Calculated properties

crystal & symmetry & method & result \\
\hline
Eu$_3$(PO$_4$)$_2$ (europium(II) phosphate) & R$\bar{3}$m & r²SCAN & density 6.47 g cm⁻³; E$_{hull}$ (compound itself excluded from the hull) 20 meV/atom; cohesive energy 5.86 eV/atom \\
MgZnGa & P6$_3$mc & r²SCAN & density 5.03 g cm⁻³; E$_{hull}$ (compound itself excluded from the hull) 39 meV/atom; cohesive energy 2.13 eV/atom; electronic DOS g(E$_F$) 0.32 per eV per atom \\
half-Heusler TiPtGe & F-43m & r²SCAN & density 9.97 g cm⁻³; E$_{hull}$ (compound itself excluded from the hull) -232 meV/atom; cohesive energy 5.72 eV/atom \\
LaEuOF$_3$ & P4/nmm & r²SCAN & density 6.21 g cm⁻³; E$_{hull}$ (compound itself excluded from the hull) -1 meV/atom; cohesive energy 6.06 eV/atom \\